First-principles data

LiSbF6 (R-3) by DFT-PBE → unit cell volume (hexagonal axes) 352.8 Å³, number of atoms in the cell 24, volume per atom 14.70 Å³
TiTaSi2 (P-6m2) by DFT-PBEsol → unit cell volume 60.65 Å³, number of formula units Z 1
Sn4LaSr (P2/m) by BEEF-vdW (remark: doubtful: it relaxed to a cell whose proportions differ from the given one's by over 8%) → cell volume (Z = 1) 197.2 Å³
Zn2Cu7Ca3 (R-3m) by DFT-r2SCAN → volume of the conventional unit cell (hexagonal axes) 585.4 Å³, number of formula units Z 3
Cr2P2O7 (C2/m) by DFT-r2SCAN → cell volume (22 atoms) 258.3 Å³
Zn4Pt15Co (P4/mmm) by DFT-r2SCAN → cell volume V (20 atoms) 294.0 Å³
Li2ZrF6 (dilithium hexafluorozirconate) (C2/c) by DFT-r2SCAN → conventional cell volume (Z = 4) 365.4 Å³, volume per atom 10.15 Å³
SnZn2P2Te (I-4m2) by DFT-r2SCAN → unit-cell volume (12 atoms) 292.7 Å³, volume per atom 24.39 Å³